Computed values

BaCe₂CuSe₅ [I4/mcm, no. 140] / r2SCAN+rVV10 / conventional cell volume (36 atoms): 905.0 Å³
Cd₃Se₂Te [I4̄m2, no. 119] / revPBE0 / unit cell volume (12 atoms): 379.4 Å³
Ti₅Sn [P2₁/m, no. 11] / r2SCAN / volume of the unit cell: 214.6 Å³ / number of atoms in the cell: 12
Nb₂VZn [P4/mmm, no. 123] / r2SCAN / unit cell volume (4 atoms): 63.32 Å³ / volume per atom: 15.83 Å³
MoPt2-type VPt₂ / BEEF-vdW / unit cell volume: 89.40 Å³ / number of atoms in the cell: 6
TaWO3 [Cm] / PET-MAD-S 1.6 (machine-learned potential) / volume of the conventional unit cell (20 atoms): 222.7 Å³
Rb3NbSe4 [I-43m] / r2SCAN+rVV10 / conventional cell volume (Z = 2): 558.2 Å³
CoGa2 [P4/mmm] / LDA / cell volume V: 40.23 Å³ / number of atoms in the cell: 3 / volume per atom: 13.41 Å³
Zr2Ta2C3 [R-3m] / r2SCAN / cell volume (hexagonal axes, Z = 3): 281.2 Å³
ScIn₃Zn₂N₂ [Amm2, no. 38] / PET-MAD-S 1.6 (machine-learned potential) / unit cell volume (16 atoms): 269.2 Å³
Ra7BaPd2Te2 [P21/m] / r2SCAN+rVV10 / cell volume (24 atoms): 1263 Å³
Fe₂Pt₃Pd₂ [C2/m, no. 12] / r2SCAN / unit-cell volume: 202.7 Å³ / number of atoms in the cell: 14